Antimony-121 Mössbauer spectra of BaRh<sub>2</sub>Sb<sub>2</sub> (P4/nmm) was studied in r2SCAN meta-GGA, where its mean isomer shift δ with respect to InSb equals 1.13 mm/s.
Within r2SCAN+U+rVV10, Mn2BrF3 (P-3m1) is found to have a m*<sub>DOS</sub>,h of 3.4 m_e, a N<sub>v</sub> at 300 K of 1.5e+20 per cm³, a VB1–VB2 splitting in the spin channel of the VBM of 0.00 eV and a magnitude of the VBM offset between spin channels of 1.64 eV.
Within r2SCAN meta-GGA, SrCaPt (Pnma) is found to have a hyperbolic spectral bandwidth Δ(ħω) of 0.00 eV and a ⟨ε<sub>2</sub>^inter⟩ (800–2500 nm) of 32.
CaCu<sub>4</sub>Si<sub>2</sub> (I4/mcm) was studied in r2SCAN meta-GGA, where its reflectivity for light of wavelength 450 nm equals 45 %, its reflectivity for light of wavelength 550 nm equals 42 %, its reflectivity for light of wavelength 633 nm equals 42 % and its reflectivity for light of wavelength 650 nm equals 44 %.
Within r2SCAN+rVV10 shifted to the HSE06 gap, C17H10Br2O4S (P-1) is found to have a n(589 nm) at 30° from the b axis of 1.75, a refractive index at 589 nm in a direction 20° from the a axis of 1.99 and a n (λ = 589 nm, E at 19° to c) of 2.11.
Nd<sub>2</sub>Ti<sub>2</sub>O<sub>5</sub>S<sub>2</sub> (I4/mmm) was studied in r2SCAN meta-GGA, where its effective LO phonon energy ħω_LO equals 62 meV.
molybdenum dioxide (Pnma) was studied in HSE06 hybrid DFT, where its calculated band gap equals 1.64 eV.
NiSb3(PO4)6 (R3) was studied in r2SCAN+U, where its elastic modulus c<sub>11</sub> equals 135 GPa, its elastic modulus c<sub>12</sub> equals 24.5 GPa, its elastic modulus c<sub>13</sub> equals 53.2 GPa, its elastic modulus c<sub>33</sub> equals 120 GPa, its elastic modulus c<sub>44</sub> equals 53.7 GPa and its elastic modulus c<sub>14</sub> equals -6.1 GPa.
Within r2SCAN meta-GGA, zinc antimony nitride (Cmc2<sub>1</sub>) (in the Zn<sub>2</sub>PN<sub>3</sub> lattice) is found to have a lowest optical phonon frequency at Γ (imaginary shown as negative) of 65.68 1/cm.
Na<sub>2</sub>CeCdSe<sub>4</sub> (P2/m) was studied in r2SCAN+rVV10, where its formation energy equals -1.40 eV/atom.
Within r2SCAN meta-GGA, Zr<sub>2</sub>ZnAs (P2<sub>1</sub>/m) is found to have an elastic modulus c<sub>11</sub> of 250 GPa, an elastic modulus c<sub>12</sub> of 75.8 GPa, an elastic modulus c<sub>13</sub> of 74.0 GPa, an elastic modulus c<sub>22</sub> of 224 GPa, an elastic modulus c<sub>23</sub> of 98.9 GPa and an elastic modulus c<sub>33</sub> of 198 GPa.
Rb<sub>3</sub>AlO<sub>3</sub> (C2/m) was studied in r2SCAN meta-GGA, where its volumetric mass density equals 4.04 g/cm³, its energy relative to competing phases equals -62 meV per atom and its cohesive energy per atom equals 4.16 eV/atom.
TaCu<sub>5</sub>Au<sub>4</sub> (P4/mmm) was studied in r2SCAN meta-GGA, where its bare intraband plasma frequency ħω_p equals 5.04 eV, its minimum unscreened plasma energy over polarizations equals 3.20 eV, its −ε′/ε″ (633 nm) equals 0.39, its total solar absorptance of an opaque surface equals 32 %, its daylight transmission at 10 nm thickness equals 25 % and its hyperbolic spectral bandwidth Δ(ħω) equals 0.00 eV.
Ag2MnF6 (C2/m) was studied in r2SCAN+U, where its hull distance equals 0.0 meV per atom and its volumetric mass density equals 5.26 g/cm³.
Within r2SCAN meta-GGA, Cu2ZnO4 (P3m1) is found to have a Cu 3d PDOS per atom integrated over occupied states of 8.9, an occupied Cu 3d band centre relative to E<sub>F</sub> of -3.42 eV, a Zn 3d PDOS per atom integrated over occupied states of 9.9, an occupied Zn 3d band centre relative to E<sub>F</sub> of -4.87 eV, an O 2p PDOS per atom integrated over occupied states of 5.1 and an occupied O 2p band centre relative to E<sub>F</sub> of -3.36 eV.
ZrVCr (Imma) was studied in r2SCAN meta-GGA, where its ρ × λ (worst axis) equals 14.1 ×10⁻¹⁶ Ω m².
V<sub>2</sub>FeNi (P4/mmm) was studied in r2SCAN meta-GGA, where its Re ε<sub>r</sub> at 633 nm wavelength equals 1.8 and its ε″(633 nm) equals 24.
Within HSE06 hybrid DFT, C<sub>12</sub>H<sub>9</sub>Cl<sub>4</sub>NO (P-1) is found to have a calculated minimum direct band gap of 4.47 eV and a calculated band-gap energy (incl. SOC) of 4.47 eV.
ZrIr (Cmcm) was studied in r2SCAN meta-GGA, where its shear modulus of elasticity equals 69.2 GPa, its Young modulus equals 186 GPa, its Poisson's ratio equals 0.34, its volumetric mass density equals 12.9 g/cm³, its hydrostatic bulk modulus equals 200 GPa and its universal elastic anisotropy index equals 0.54.
Within r2SCAN meta-GGA, Pd<sub>4</sub>Te (P-42<sub>1</sub>c) is found to have an elastic modulus c<sub>11</sub> of 176 GPa, an elastic modulus c<sub>12</sub> of 117 GPa, an elastic modulus c<sub>13</sub> of 131 GPa, an elastic modulus c<sub>33</sub> of 149 GPa, an elastic modulus c<sub>44</sub> of 33.3 GPa and an elastic modulus c<sub>66</sub> of 43.4 GPa.
Within AM05, HfZrCr<sub>2</sub>Mo<sub>2</sub> (Imm2) is found to have a formation energy of -0.09 eV/atom.
Nb<sub>2</sub>P<sub>4</sub>O<sub>15</sub> (P2<sub>1</sub>) was studied in r2SCAN meta-GGA, where its maximum e<sub>33</sub> over all directions equals 0.08 C/m², its longitudinal piezoelectric d constant maximised over direction equals 1.6 pC/N, its maximum shear piezoelectric response d<sub>shear</sub> equals 1.5 pC/N, its abs(d<sub>h</sub>) equals 1.3 pC/N, its maximum longitudinal piezoelectric voltage coefficient equals 27.2 mV m/N and its largest electromechanical coupling k_t² equals 0.2 %.
Within r2SCAN+rVV10 shifted to the HSE06 gap, CuUSn<sub>2</sub>S<sub>5</sub> (Cmc2<sub>1</sub>) is found to have a n<sub>a</sub>(589 nm) of 3.64, an index of refraction for b-polarized light (589 nm) of 3.56 and an index of refraction along c at a wavelength of 589 nm of 3.34.
CaCoP<sub>2</sub>O<sub>7</sub> (P-1) was studied in r2SCAN+U (remark: without LO-TO splitting), where its highest optical phonon frequency at Γ equals 1184 1/cm.